DFT results

We ran r2SCAN+rVV10 with HSE06 band edges on the palmierite-type Ba3P2O8(0001)/hexagonal MoSe2(0001) interface and found that its valence offset (film less substrate) is -0.502 eV and its conduction offset (film less substrate) is 5.15 eV.

When RhYTe in F-43m is calculated with r²SCAN, the shear modulus is 48.9 GPa, the Young's modulus is 127 GPa, the Poisson ratio is 0.30, the density is 7.72 g/cm³, the hydrostatic bulk modulus is 106 GPa and the universal anisotropy index is 0.03.

We ran DFT-LDA on Hf2MoMn3 in R-3m and found that its net moment is 0.37 μB per atom.

When GaB4AsP3Sb in P1 is calculated with r²SCAN, the density is 4.544 g/cm³, the mean distance to the nearest neighbour is 2.056 Å, the lattice constant a is 4.926 Å, the lattice constant b is 5.981 Å, the lattice constant c is 5.991 Å and the mean distance from P to its 3 nearest neighbours is 1.991 Å.

We ran HSE06+D3 on a free-standing 2D crystal of As2OS2 in P1 (1L) and found that its mean electron mass is 0.92 electron masses.

We ran r2SCAN+D3(BJ) on NaHSe in P21/m and found that its lowest optical phonon at the zone centre (negative if imaginary) is 55.45 cm⁻¹, its mean electronic relative permittivity is 3.595 and its long-wavelength refractive index (mean over directions) is 1.896.

When Ba8Bi3SbBr4 in R-3m is calculated with r2SCAN+rVV10, the mean Bader charge (Ba) is 1.34 e, the mean Bader charge (Bi) is -1.79 e, the mean Bader charge (Sb) is -1.85 e and the mean Bader charge (Br) is -0.88 e.

When NbSeO5 in P1 is calculated with r2SCAN+rVV10, the elastic constant (C45) is 4.6 GPa, the elastic constant (C46) is -3.8 GPa and the elastic constant (C56) is 0.3 GPa.